First-principles data

[r2SCAN+rVV10 with HSE06 band edges] B1 SrS, strontium vacancy, at the allowed chemical potentials that minimize its formation energy: formation energy ΔEf with the Fermi level at the center of the bandgap = 1.52 eV
[r2SCAN with HSE06 band edges] Li2SrGeS4 (#121), antimony-for-germanium substitution, at the allowed chemical potentials that minimize its formation energy: formation energy ΔEf with the Fermi level at the center of the bandgap = 0.60 eV
[r2SCAN with HSE06 band edges] ordered Mg0.25Zn0.75Se (#215), selenium vacancy, at the allowed chemical potentials that minimize its formation energy: formation energy ΔEf with the Fermi level at the center of the bandgap = 1.87 eV
[r2SCAN+rVV10 with HSE06 band edges] rock-salt PbSe (#225), cobalt-for-lead substitution, at the allowed chemical potentials that minimize its formation energy: formation energy ΔEf with the Fermi level at the center of the bandgap = 0.81 eV
[r2SCAN with HSE06 band edges] LiGaSi2O6 clinopyroxene (#15), neodymium-for-lithium substitution, at the allowed chemical potentials that minimize its formation energy (remark: further charges may be stable; The perfect crystal gains by a distortion that a defect or a carrier set off in another calculation, so it is probably unstable at 0 K, and these numbers are for the undistorted form): formation energy ΔEf with the Fermi level at the center of the bandgap = 0.58 eV
[r2SCAN with HSE06 band edges] rhombohedral DyOF, fluorine vacancy, at the allowed chemical potentials that minimize its formation energy (remark: further charges may be stable): formation energy ΔEf with the Fermi level at the center of the bandgap = -1.25 eV
[r2SCAN with HSE06 band edges] GeAt4O12 (P-1), O vacancy, site 2i at 0.16 0.24 0.88, in equilibrium with the phases into which the crystal would decompose (remark: further charges may be stable): formation energy ΔEf with the Fermi level at the center of the bandgap = 0.89 eV
[r2SCAN+rVV10 with HSE06 band edges] Rb2PtCl6 (#225), potassium-for-rubidium substitution, at the allowed chemical potentials that minimize its formation energy: formation energy ΔEf with the Fermi level at the center of the bandgap = 0.13 eV
[r2SCAN+rVV10 with HSE06 band edges] As2SeS2 (#14), sulfur interstitial, at the allowed chemical potentials that minimize its formation energy: formation energy ΔEf with the Fermi level at the center of the bandgap = 0.81 eV
[r2SCAN+rVV10 with HSE06 band edges] ordered BaSe0.25S0.75 (#65), promethium-for-barium substitution, Wyckoff position 4g (0.24, 0, 0), chemical potential limit giving the lowest defect formation energy (remark: further charges may be stable): formation energy ΔEf with the Fermi level at the center of the bandgap = -0.97 eV
[r2SCAN with HSE06 band edges] CsK2Ho(PO4)2 (P-3m1), F on O's site, site 2d at 1/3 2/3 0.92, in the growth that favours it most: formation energy ΔEf with the Fermi level at the center of the bandgap = 0.72 eV
[r2SCAN with HSE06 band edges] Ga2S3 (#44), magnesium-for-gallium substitution, at the allowed chemical potentials that minimize its formation energy: formation energy ΔEf with the Fermi level at the center of the bandgap = 0.29 eV
[r2SCAN+rVV10 with HSE06 band edges] Se2S (#5), nitrogen-for-sulfur substitution, at the allowed chemical potentials that minimize its formation energy: formation energy ΔEf with the Fermi level at the center of the bandgap = 3.24 eV
[r2SCAN with HSE06 band edges] Sr7Hf(BO3)6 (#148), interstitial hydrogen atom, at the allowed chemical potentials that minimize its formation energy: formation energy ΔEf with the Fermi level at the center of the bandgap = 1.44 eV
[r2SCAN+rVV10 with HSE06 band edges] CdGa4Sb4Se (R3m), interstitial H, in the growth that favours it most: formation energy ΔEf with the Fermi level at the center of the bandgap = 1.86 eV
[r2SCAN with HSE06 band edges] YOF (#14), carbon-for-oxygen substitution, at the allowed chemical potentials that minimize its formation energy (remark: further charges may be stable): formation energy ΔEf with the Fermi level at the center of the bandgap = 4.01 eV
[r2SCAN with HSE06 band edges] Cs2UO2(P2O7) (Pmmn), interstitial Cs, in the growth that favours it most (remark: further charges may be stable): formation energy ΔEf with the Fermi level at the center of the bandgap = 0.89 eV
[r2SCAN with HSE06 band edges] Cd2ZnS3 (#44), zinc-on-cadmium antisite defect, at the allowed chemical potentials that minimize its formation energy: formation energy ΔEf with the Fermi level at the center of the bandgap = 0.05 eV
[r2SCAN+rVV10 with HSE06 band edges] Mg3Se2S (#9), selenium vacancy, 4a site (0.38, 0.08, 0.13), most favorable growth conditions for the defect: formation energy ΔEf with the Fermi level at the center of the bandgap = 1.46 eV
[r2SCAN with HSE06 band edges] SrMoN3 (#1), interstitial hydrogen atom, at the allowed chemical potentials that minimize its formation energy: formation energy ΔEf with the Fermi level at the center of the bandgap = 0.69 eV
[r2SCAN+rVV10 with HSE06 band edges] α-GeTe (#160), interstitial copper atom, at the allowed chemical potentials that minimize its formation energy: formation energy ΔEf with the Fermi level at the center of the bandgap = 1.42 eV
[r2SCAN with HSE06 band edges] Sr2ScGaO5 (Ima2), interstitial H, in the growth that favours it most: formation energy ΔEf with the Fermi level at the center of the bandgap = 0.86 eV
[r2SCAN with HSE06 band edges] 15R-SiC (#160), arsenic-for-silicon substitution, 3a site (0, 0, 0.27), most favorable growth conditions for the defect: formation energy ΔEf with the Fermi level at the center of the bandgap = 1.52 eV
[r2SCAN+rVV10 with HSE06 band edges] Ag2ZnSiTe4 (I-4), Ag on Zn's site, in the growth that favours it most: formation energy ΔEf with the Fermi level at the center of the bandgap = -0.05 eV
[r2SCAN with HSE06 band edges] SrZnO2 (#62), dysprosium-for-strontium substitution, at the allowed chemical potentials that minimize its formation energy: formation energy ΔEf with the Fermi level at the center of the bandgap = 0.06 eV
[r2SCAN with HSE06 band edges] Sr2CoTaO6 (#225), strontium vacancy, at the allowed chemical potentials that minimize its formation energy (remark: further charges may be stable): formation energy ΔEf with the Fermi level at the center of the bandgap = 2.03 eV
[r2SCAN+rVV10 with HSE06 band edges] BiSb3Te6 (R-3m), interstitial H, in the growth that favours it most: formation energy ΔEf with the Fermi level at the center of the bandgap = 1.67 eV
[r2SCAN with HSE06 band edges] Zr2WO4(PO4)2 (Pbcn), interstitial O, in the growth that favours it most: formation energy ΔEf with the Fermi level at the center of the bandgap = 2.58 eV
[r2SCAN+rVV10 with HSE06 band edges] ordered CdSnSb0.5P1.5 (#5), tin vacancy, at the allowed chemical potentials that minimize its formation energy: formation energy ΔEf with the Fermi level at the center of the bandgap = 1.17 eV
[r2SCAN+rVV10 with HSE06 band edges] HgBeTe2 (#122), mercury interstitial, at the allowed chemical potentials that minimize its formation energy (remark: further charges may be stable): formation energy ΔEf with the Fermi level at the center of the bandgap = 2.72 eV
[r2SCAN with HSE06 band edges] TmMoO4F (#12), dysprosium-for-thulium substitution, at the allowed chemical potentials that minimize its formation energy: formation energy ΔEf with the Fermi level at the center of the bandgap = 0.09 eV
[r2SCAN+rVV10 with HSE06 band edges] wurtzite MgSe (P63mc), interstitial Mg, in the growth that favours it most (remark: further charges may be stable): formation energy ΔEf with the Fermi level at the center of the bandgap = 0.21 eV